DFT results

Formula & Space group & System & Method & Remark & Result & expt. \\
\hline
SrTeO3 & P1, triclinic & non-spin-polarized & r²SCAN & - & computed smallest valence-to-conduction band separation at the same k-point 4.27 eV & - \\
CsCl-type CsF & Pm-3m, cubic & - & HSE & - & computed smallest valence-to-conduction band separation at the same k-point 7.96 eV; mass density 5.10 g cm⁻³; ΔE vs. competing phases 105 meV per atom & CsF (Fm-3m): density = 4.64 g/cm³ (single crystal) \\
B4N3F3 & P-62m & - & HSE & - & computed smallest valence-to-conduction band separation at the same k-point 5.88 eV & - \\
K2F3 & I4/mmm, tetragonal & - & r²SCAN+rVV10 & - & computed smallest valence-to-conduction band separation at the same k-point 1.84 eV & - \\
Cu5Ti2I13 & P1, triclinic & - & HSE & - & computed smallest valence-to-conduction band separation at the same k-point 1.18 eV & - \\
Ca4PtO6 & R-3c, rhombohedral & - & r²SCAN & - & computed smallest valence-to-conduction band separation at the same k-point 2.89 eV & - \\
In2Ge2O7 & Fd-3m & - & HSE & - & computed smallest valence-to-conduction band separation at the same k-point 3.18 eV; mass density 7.05 g cm⁻³; ΔE vs. competing phases 30 meV per atom & In2Ge2O7 (C2/m): band gap = 4.43 eV \\
K3Ag3As2 & I-43m, cubic & - & HSE & - & computed smallest valence-to-conduction band separation at the same k-point 0.94 eV & - \\
GeO2 & I213, cubic & - & HSE & - & computed smallest valence-to-conduction band separation at the same k-point 5.67 eV & GeO2 (rutile, P42/mnm): optical gap = 5.35 eV (direct-allowed transition) \\
CsGe & C2/c, monoclinic & - & HSE & - & computed smallest valence-to-conduction band separation at the same k-point 1.88 eV & - \\
Lu4Hf3N4S6 & Pm, monoclinic & - & HSE & - & computed smallest valence-to-conduction band separation at the same k-point 1.71 eV; mass density 7.92 g cm⁻³; ΔE vs. competing phases 70 meV per atom & - \\
LiBePO4 & Cc & - & HSE & - & computed smallest valence-to-conduction band separation at the same k-point 8.03 eV; mass density 2.63 g cm⁻³; ΔE vs. competing phases 12 meV per atom & - \\
half-Heusler HfPtGe & F-43m & - & r²SCAN & - & computed smallest valence-to-conduction band separation at the same k-point 1.56 eV & - \\
YSnSbO6 & P42nm & - & HSE & - & computed smallest valence-to-conduction band separation at the same k-point 3.45 eV; computed band gap in the presence of spin-orbit coupling 3.46 eV; mass density 6.18 g cm⁻³; ΔE vs. competing phases 68 meV per atom & - \\
NaInTe2 & R-3m & - & HSE & - & computed smallest valence-to-conduction band separation at the same k-point 0.88 eV & - \\
Li3TcO5 & C2/m, monoclinic & - & HSE & - & computed smallest valence-to-conduction band separation at the same k-point 2.83 eV & - \\
CaSiAs2 & I-42d, tetragonal & - & HSE & - & computed smallest valence-to-conduction band separation at the same k-point 2.08 eV & - \\
LaScS3 & Pnma, orthorhombic & - & r²SCANh & - & computed smallest valence-to-conduction band separation at the same k-point 1.05 eV; mass density 4.30 g cm⁻³ & - \\
Ca2Mn3Sb2O12 & P312, trigonal & - & r²SCAN & - & computed smallest valence-to-conduction band separation at the same k-point 1.06 eV & - \\
delta-CsSnI3 & - & - & r²SCAN+rVV10 & - & computed smallest valence-to-conduction band separation at the same k-point 2.38 eV & - \\
BiB3O6 & R3, rhombohedral & - & r²SCAN & - & computed smallest valence-to-conduction band separation at the same k-point 4.87 eV & - \\
thortveitite-type Ca2As2O7 & - & - & HSE & - & computed smallest valence-to-conduction band separation at the same k-point 5.71 eV & - \\
TlSbS2 & C2/c, monoclinic & - & optB86b-vdW & - & computed smallest valence-to-conduction band separation at the same k-point 1.12 eV & TlSbS2 (P-1): smallest direct gap = 1.69 eV (300 K, reflectivity) \\
ordered Cs0.5Rb0.5CdI3 & P63/mmc, hexagonal & - & HSE & - & computed smallest valence-to-conduction band separation at the same k-point 1.94 eV & - \\
RbTaO3 & Pm-3m & - & HSE & - & computed smallest valence-to-conduction band separation at the same k-point 3.93 eV & - \\
Sr4Mn7As6Se2 & Cm, monoclinic & - & r²SCAN+rVV10 & - & computed smallest valence-to-conduction band separation at the same k-point 0.72 eV & - \\
Cs6O2Te & P-31m, trigonal & - & HSE & - & computed smallest valence-to-conduction band separation at the same k-point 2.58 eV & - \\
SrCaAuSb & F-43m, cubic & - & r²SCAN & - & computed smallest valence-to-conduction band separation at the same k-point 0.82 eV & - \\
RbErBeO3 & P63/mmc, hexagonal & - & HSE & 4f levels left out & computed smallest valence-to-conduction band separation at the same k-point 5.03 eV & - \\
TmAgF4 & P21/m & - & HSE & 4f levels left out & computed smallest valence-to-conduction band separation at the same k-point 4.55 eV & - \\
chalcopyrite CdSiAs2 & - & - & HSE & - & computed smallest valence-to-conduction band separation at the same k-point 1.51 eV & band gap = 1.52 eV (chalcopyrite, 300 K, direct, undoped) \\
Sr2CuZn2As3 & P63/mmc, hexagonal & - & HSE & - & computed smallest valence-to-conduction band separation at the same k-point 0.62 eV; mass density 5.45 g cm⁻³; ΔE vs. competing phases -2 meV per atom & - \\